Calculated properties

- AlGa2Hf3Ir2Ni (Amm2, No. 38): r2SCAN meta-GGA (remark: metallic, and in good metals electrons carry most of the heat) Pugh's ratio B/G 2.00, longitudinal wave speed c_L 4.80 km s⁻¹, shear-wave speed c_s 2.63 km s⁻¹, average sound speed v_avg 2.93 km s⁻¹, θ_D 344 K, minimum lattice thermal conductivity 0.87 W/m·K
- Ca2CuP3Zn2 (P6_3/mmc, No. 194), oxygen-on-phosphorus substitution, 4f (1/3, 2/3, z) with z = 0.07, growth limit where the defect's ΔH_f is lowest: r2SCAN with HSE06 band edges (remark: further charges may be stable) formation energy at the VBM for charge state +1 2.53 eV, formation energy at the VBM for charge state -1 2.71 eV
- Ir2FeAl (P4/mmm): r2SCAN with spin–orbit coupling aluminum orbital moment m_orb for S ∥ a -0.003 μ_B
- FHOZn (R3m, No. 160), initial symmetry R3m: GW (G0W0 from r2SCAN) calculated min. direct gap 6.191 eV
- dihafnium sulfide (P6_3/mmc, No. 194): r2SCAN meta-GGA orientation-averaged linear CTE (100 K) 4.2 10⁻⁶/K, orientation-averaged linear CTE (200 K) 6.2 10⁻⁶/K, orientation-averaged linear CTE (300 K) 6.8 10⁻⁶/K, orientation-averaged linear CTE (400 K) 7.0 10⁻⁶/K, orientation-averaged linear CTE (500 K) 7.1 10⁻⁶/K, orientation-averaged linear CTE (700 K) 7.3 10⁻⁶/K
- BaIn2Te2Se2 (C2): HSE06 hybrid DFT formation energy -1.05 eV per atom
- Ni2Pd13 (P-1): r2SCAN meta-GGA maximum local magnetic moment 1.26 μ_B, magnetisation μ_0M 0.36 T, abs(P(E_F)) 72 %, FM stabilisation energy against the most favourable competing order 68 meV per magnetic atom
- AgZr4 (C2/m, No. 12): DFT (PBEsol) formation energy -0.03 eV per atom